Computed values

1. Nb$_{2}$TaYO$_{6}$ (space group No. 20), temperature: 300, mass of: Ta, mass: 92.9: Boltzmann equation in r2SCAN, with Ta's mass set to 92.9 coherence fraction κ$_{C}$/(κ$_{P}$ + κ$_{C}$) at 300 K from r2SCAN BTE calculations with one element's mass modified 0.99 %, four-phonon contribution to the total scattering rate of heat-carrying phonons at 300 K with one element's mass modified (BTE, r2SCAN) 3.4 %, mean free path Λ$_{50}$ at which the normalized cumulative κ$_{lat}$ reaches 0.5 (r²SCAN BTE, one element's mass modified, T = 300 K) 42.6 nm, a-axis lattice thermal conductivity κ$_{lat}$ at 300 K with mass substitution on one element (r2SCAN, phonon BTE) 37.55 W/(m·K), κ$_{l}$,b (300 K, BTE, r2SCAN, mass substitution on one element) 34.89 W/(m·K), phonon thermal conductivity in the c direction at 300 K from the BTE with r2SCAN force constants and one element assigned a different mass 10.69 W/(m·K)
2. CdSiSb$_{2}$ (space group No. 122), temperature: 300, mass of: Cd, mass: 65.4: Boltzmann equation in r2SCAN+rVV10, with Cd's mass set to 65.4 coherence fraction κ$_{C}$/(κ$_{P}$ + κ$_{C}$) at 300 K from r2SCAN BTE calculations with one element's mass modified 1.24 %, four-phonon contribution to the total scattering rate of heat-carrying phonons at 300 K with one element's mass modified (BTE, r2SCAN) 22.0 %, mean free path Λ$_{50}$ at which the normalized cumulative κ$_{lat}$ reaches 0.5 (r²SCAN BTE, one element's mass modified, T = 300 K) 200.5 nm, a-axis lattice thermal conductivity κ$_{lat}$ at 300 K with mass substitution on one element (r2SCAN, phonon BTE) 8.32 W/(m·K), κ$_{l}$,b (300 K, BTE, r2SCAN, mass substitution on one element) 8.32 W/(m·K), phonon thermal conductivity in the c direction at 300 K from the BTE with r2SCAN force constants and one element assigned a different mass 7.53 W/(m·K)
3. NbI$_{3}$Cl (space group No. 12), temperature: 300, mass of: Cl, mass: 126.9: Boltzmann equation in r2SCAN+rVV10, with Cl's mass set to 126.9 coherence fraction κ$_{C}$/(κ$_{P}$ + κ$_{C}$) at 300 K from r2SCAN BTE calculations with one element's mass modified 5.93 %, four-phonon contribution to the total scattering rate of heat-carrying phonons at 300 K with one element's mass modified (BTE, r2SCAN) 13.4 %, mean free path Λ$_{50}$ at which the normalized cumulative κ$_{lat}$ reaches 0.5 (r²SCAN BTE, one element's mass modified, T = 300 K) 14.7 nm, a-axis lattice thermal conductivity κ$_{lat}$ at 300 K with mass substitution on one element (r2SCAN, phonon BTE) 0.46 W/(m·K), κ$_{l}$,b (300 K, BTE, r2SCAN, mass substitution on one element) 3.08 W/(m·K), phonon thermal conductivity in the c direction at 300 K from the BTE with r2SCAN force constants and one element assigned a different mass 0.58 W/(m·K)
4. chalcopyrite zinc silicon nitride, temperature: 300, mass of: Si, mass: 65.4: Boltzmann equation in r2SCAN, with Si's mass set to 65.4 coherence fraction κ$_{C}$/(κ$_{P}$ + κ$_{C}$) at 300 K from r2SCAN BTE calculations with one element's mass modified 0.41 %, four-phonon contribution to the total scattering rate of heat-carrying phonons at 300 K with one element's mass modified (BTE, r2SCAN) 3.2 %, mean free path Λ$_{50}$ at which the normalized cumulative κ$_{lat}$ reaches 0.5 (r²SCAN BTE, one element's mass modified, T = 300 K) 336.3 nm, a-axis lattice thermal conductivity κ$_{lat}$ at 300 K with mass substitution on one element (r2SCAN, phonon BTE) 57.74 W/(m·K), κ$_{l}$,b (300 K, BTE, r2SCAN, mass substitution on one element) 57.74 W/(m·K), phonon thermal conductivity in the c direction at 300 K from the BTE with r2SCAN force constants and one element assigned a different mass 65.46 W/(m·K)